DFT results

With PBEsol+DMFT at 300 K with a fixed double counting, we obtain for Cr3S4 (space group I41/amd) (double counting: fixed, bands: pbesol, kelvin: 300) a magnetic-ion contribution to the states at the poorer edge of the DMFT gap (0 if there is no gap or a wide band sets it) of 0.00 %.
Calculations on Br6CrIn (space group C2) with r2SCAN+U+rVV10 yield an abs(CQ) for Cr of 0.941 MHz and a highest pure quadrupole resonance frequency of chromium of 0.471 MHz.
With r2SCAN meta-GGA, we obtain for In2TcTh6 (space group P-62m) a cell volume per atom of 29.1 Å3/atom.
With MACE-MPA-0+D3(BJ) (machine-learned potential), we obtain for I2Br (space group C2) (+3% uniaxial strain along [010]) a lowest ω_opt(Γ) (< 0 if imaginary) of 22.83 1/cm.
Calculations on ordered In0.5Al0.5P0.25As0.75 (space group Cmmm) with PET-OMat-S (machine-learned potential) yield a cell volume per atom of 20.7 Å3/atom.
With r2SCAN+U, we obtain for Na4NiRuO6 (space group C2) an E_hull of 25 meV/atom and a calculated density of 4.45 g/cc.
Calculations on AsCoPt (space group F-43m) with HSE06 hybrid DFT yield a theoretical band-gap energy of 0.00 eV.
Calculations on O6PbRh2Tl2 (space group C2/m) with r2SCAN meta-GGA yield an avg. Bader charge (Tl) of 0.77 e, an avg. Bader charge (Pb) of 1.87 e, an avg. Bader charge (Rh) of 1.36 e and an avg. Bader charge (O) of -1.02 e.